{"compound": "AgCuGeS₄Zn", "space_group": "I-4, no. 82", "method": "PBEsol+D3(BJ)", "unit cell volume [Å³]": 306.3, "number of formula units Z": 2}